DFT results

## PbCaZnS3 (space group Cmcm)
PBEsol results
mean atomic volume: 22.4 Å³ per atom

## Ra4CaSe5 (space group R-3m, #166)
r2SCAN+rVV10 results
energy above the convex hull: 42 meV atom⁻¹
energy of cohesion: 4.47 eV per atom
density ρ: 6.10 g cm⁻³
ΔHf (incl. SOC): -2.227 eV per atom

## SrIn3 (space group Pmmn, #59)
r²SCAN results
average partial charge on strontium by Bader partitioning: 1.34 e
average partial charge on indium by Bader partitioning: -0.45 e

## Ba7Bi4O (space group C2/m, #12)
r2SCAN+rVV10 shifted to the HSE06 gap results
calculated optical absorption onset relative to Eg: 0.13 eV
lowest photon energy with direct absorption coefficient α_dir ≥ 10 μm⁻¹: 1.68 eV
α_dir(589 nm): 13 per μm
limiting efficiency of a 0.5-micrometre-thick solar cell based on the direct absorption spectrum: 29.8 %